Simulation summary

| Formula | Symmetry | Method | Remark | Result |
|---|---|---|---|---|
| Sr2Zn4InGaGe2 | Amm2 | vdW-DF-C09 | - | conventional cell volume 411.9 Å³; number of atoms in the cell 20 |
| HfTiMnAu | P4mm | PET-OMat-S (machine-learned potential) | - | conventional cell volume (Z = 1) 65.54 Å³ |
| Ca₂O₆Os | P4₂/mnm | r2SCAN meta-GGA | - | conventional cell volume 247.1 Å³; number of atoms in the cell 18; volume per atom 13.73 Å³ |
| Be₂Cl₆Ra | C2 | r²SCAN+rVV10 | - | conventional cell volume (Z = 2) 414.7 Å³ |
| Al₂Mo | Cmmm | RPBE | - | conventional cell volume 185.1 Å³; number of formula units Z 4; volume per atom 15.42 Å³ |
| BCoMgMn₂ | P4/mmm | BEEF-vdW | - | conventional cell volume 62.83 Å³; number of atoms in the cell 5 |
| HfMo₂Si₂Zr | Cm | r2SCAN meta-GGA | - | conventional cell volume 197.8 Å³; number of formula units Z 2; volume per atom 16.48 Å³ |
| B₂O₃ | Fmm2 | HSE06 hybrid DFT | - | conventional cell volume 241.6 Å³; number of atoms in the cell 20 |
| Hg4BeSeTe4 | R3m | N12 | - | conventional cell volume (hexagonal axes) 944.9 Å³; number of formula units Z 3 |
| MnAuF3 | P21/c | r²SCAN+U | - | conventional cell volume (80 atoms) 1078 Å³ |
| Ir2CoNi | C2/m | HSE06 hybrid DFT | - | conventional cell volume (Z = 2) 105.3 Å³ |
| AlMn₃ | Fm3̄m | HSE06 hybrid DFT | not the ground state; doubtful | conventional cell volume 263.2 Å³; number of formula units Z 4 |
| Br₂Cl₄PbRbSb | C2 | r2SCAN meta-GGA | - | conventional cell volume 670.3 Å³; number of atoms in the cell 18; volume per atom 37.24 Å³ |
| C₆CdCu₃KN₆ | R3 | r2SCAN meta-GGA | - | conventional cell volume (hexagonal axes) 1021 Å³; number of formula units Z 3 |
| As₃In₇N₃Sb | Imm2 | r2SCAN meta-GGA | - | conventional cell volume (28 atoms) 642.3 Å³ |
| F₆InNaSn | P4₂nm | r2SCAN meta-GGA | - | conventional cell volume 287.3 Å³; number of atoms in the cell 18; volume per atom 15.96 Å³ |
| SeTi | P6̄m2 | PET-OMAD-S (machine-learned potential) | - | conventional cell volume 32.94 Å³; number of atoms in the cell 2; volume per atom 16.47 Å³ |
| ZnHF | Pmn21 | WC | - | conventional cell volume 59.33 Å³; number of atoms in the cell 6; volume per atom 9.889 Å³ |
| Ca4HfSi4O14·5H2O | P1 | r²SCAN+rVV10 | - | conventional cell volume 390.6 Å³; number of atoms in the cell 38 |
| Ag₆AsP | P6̄m2 | DFT (PBE) | - | conventional cell volume 150.0 Å³; number of formula units Z 1 |
| PuSe | Pm-3m | HSE06 hybrid DFT | - | conventional cell volume (2 atoms) 47.23 Å³; volume per atom 23.61 Å³ |
| CaN₂ | I4/mmm | HSE12 | - | conventional cell volume (6 atoms) 75.99 Å³ |
| KSScSe | R3m | DFT (PBEsol) | - | conventional cell volume (hexagonal axes) 285.5 Å³; number of atoms in the cell 12 |
| H₂InKO₂ | Pm | DFT (PBEsol) | - | conventional cell volume (6 atoms) 75.23 Å³ |